Computed values

Ga27As25N2 (P1) by r²SCAN => formation energy per atom -0.41 eV/atom
anti-ThCr2Si2-type Ce2BiO2 by r²SCAN => on-site magnetic moment m_Ce 0.79 Bohr magnetons
monoclinic PdNi$_{2}$Co$_{3}$FeMn (C2/m) by r²SCAN => electronic density of states near the Fermi level (within about 0.4 eV) 0.649 states/eV per atom, spin polarization near the Fermi level -55.90 %, maximum site-projected spin moment 3.702 Bohr magnetons, configurational energy (P-1 ordering taken as zero) -1.491 meV/atom
monoclinic NpSrRb$_{2}$O$_{4}$ (P2/m) by r²SCAN => calculated minimum direct band gap 1.26 eV
monoclinic CaSb$_{4}$ (P2$_{1}$/c) by PBEsol => Voigt–Reuss–Hill shear modulus 8.26 GPa, VRH Young's modulus 22.46 GPa, isotropic Poisson ratio (VRH) 0.360, polycrystalline longitudinal sound velocity 2.743 km/s, transverse wave speed c$_{T}$ in a polycrystalline solid 1.284 km/s
monoclinic B$_{4}$C (Cm), T = 600 K by r²SCAN => lattice contribution to the thermal conductivity parallel to a 51 W/m-K, κ$_{L}$,b 52 W/m-K, lattice thermal conductivity κ$_{l}$ in the c direction 53 W/m-K
orthorhombic CuIrCa$_{2}$ (Amm2) by r²SCAN => plasma energy 2.14 eV, rms electron group velocity at E$_{F}$ 3.25 ×10⁵ m/s, bulk resistivity × electron mean free path 39.1 ×10⁻¹⁶ Ω m², smallest intraband plasma frequency 1.78 eV, ħω_p (max) 2.44 eV, ρλ product along the best axis 26.3 ×10⁻¹⁶ Ω m²
monoclinic CrLa$_{2}$N$_{3}$ (C2/c) by r²SCAN => number of 5d electrons per lanthanum atom in filled states 1.5, DOS-weighted average of E − E$_{F}$ over occupied La 5d states -3.30 eV, number of 4f electrons per lanthanum atom in filled states 0.2, DOS-weighted average of E − E$_{F}$ over occupied La 4f states -2.53 eV, number of 3d electrons per chromium atom in filled states 4.4, DOS-weighted average of E − E$_{F}$ over occupied Cr 3d states -3.25 eV
CoPd2Ni (P4/mmm) by EAM (force field) => wavenumber of the lowest-lying optical phonon at the Brillouin zone centre (negative if imaginary) 138.7 cm^-1
triclinic V$_{3}$BaO$_{8}$ (P-1) by r2SCAN+U => stiffness matrix element C$_{45}$ -1.1 GPa, stiffness matrix element C$_{46}$ 2.6 GPa, stiffness matrix element C$_{56}$ -23.1 GPa
orthorhombic CuY$_{2}$Si$_{3}$ (Imm2) by r²SCAN => calculated band gap E$_{g}$ 0.00 eV
Au2AgSn (P4/mmm) by HSE06 => electronic density of states near the Fermi level (within about 0.4 eV) 0.259 states/eV per atom
V6Pd2CuAu (Amm2), -2% uniaxial strain along [001] by SevenNet-0 (machine-learned potential) => wavenumber of the lowest-lying optical phonon at the Brillouin zone centre (negative if imaginary) 33.36 cm^-1
La5Gd3O12 (P1), (010) surface, ending in GdO3 over La, from the bulk band edges by r²SCAN => VBM depth below vacuum 4.49 eV
tetragonal PdAu$_{2}$Co (P4/mmm) by vdW-DF => electronic density of states near the Fermi level (within about 0.2 eV) 0.985 states/eV per atom, avg. Fermi velocity v$_{F}$ 2.889 10⁵ m/s, spin polarization near the Fermi level -66.63 %, maximum site-projected spin moment 1.818 Bohr magnetons
tetragonal BaTe$_{3}$ (P-42$_{1}$m), T = 300 K by r2SCAN+rVV10 => lattice thermal conductivity (k$_{L}$) 0.84 W/m-K, lattice thermal conductivity without isotope scattering 0.84 W/m-K, phonon thermal conductivity κ$_{ph}$ in grains of size 100 nm 0.69 W/m-K, phononic thermal diffusivity 0.72 mm²/s, constant-volume volumetric heat capacity ρc_v 1.16 MJ/(m³ K), specific-heat-weighted anharmonic phonon linewidth in percent of frequency 2.8
Ta$_{2}$O$_{5}$(100) (C2/c) covered by Sn(100) (I4$_{1}$/amd) by r2SCAN+rVV10 (remark: this method failed a lab check: work of separation) => work of interfacial separation 0.46 J/m2
monoclinic BiAgNaRb (P2$_{1}$/m) by r2SCAN+rVV10 => calculated band gap E$_{g}$ 0.94 eV
Nb7Fe6 (R-3m), (10-11) surface, 8.4 Å film by PBEsol => electronic density of states near the Fermi level (within about 0.2 eV) 1.398 states/eV per atom, spin polarization near the Fermi level -16.40 %, maximum site-projected spin moment 1.728 Bohr magnetons
Cu11Mn13O32 (C2/m) by r2SCAN+U => saturation magnetisation μ_0M_s 0.77 T, spin polarisation at the Fermi level 100 %
rhombohedral SnPd$_{4}$Mn$_{2}$Sb (R-3m) by r²SCAN => stiffness matrix element C$_{11}$ 197 GPa, stiffness matrix element C$_{12}$ 109 GPa, stiffness matrix element C$_{13}$ 89.8 GPa, stiffness matrix element C$_{33}$ 214 GPa, stiffness matrix element C$_{44}$ 24.8 GPa, stiffness matrix element C$_{14}$ -26.9 GPa
monoclinic Ni$_{3}$PdN (C2/m), $\mathrm{V_{Ni}}^{×}$ center (site 1 of 3), 30-atom cell, chemical potentials of the pure elements by HSE06 (remark: doubtful: it includes the strain energy of another functional's geometry) => defect formation enthalpy ΔH$_{f}$ 0.86 eV
Sr3BiN (P63/mmc), temperature: 600, bands: hse06, carriers: holes, doping: 19 by AMSET without the carriers' screening of phonons (r2SCAN's bands fitted to HSE06's, with spin-orbit coupling) => AMSET-calculated hole mobility μ$_{h}$ at 600 K 47 cm² V⁻¹ s⁻¹, AMSET-calculated p-type mobility at 600 K along the axis with the second-highest mobility 45 cm² V⁻¹ s⁻¹, POP share of the total hole scattering rate at 600 K (pure crystal) 99 %, inverse hole lifetime due to polar phonons in the impurity-free crystal at 600 K 138.0 per ps, hole mobility at p = 10¹⁹ cm⁻³ and 600 K (AMSET) 42 cm² V⁻¹ s⁻¹, AMSET electrical conductivity at 600 K for a hole concentration of 10¹⁹ cm⁻³ 68 S/cm
monoclinic ZnCuBaF$_{7}$ (P2$_{1}$/c) by r2SCAN shifted to the HSE06 gap => principal refractive index at 589 nm (28° from a) 1.70, RI at 589 nm (along b) 1.71, refractive index at 589 nm at 31° to the c axis 1.73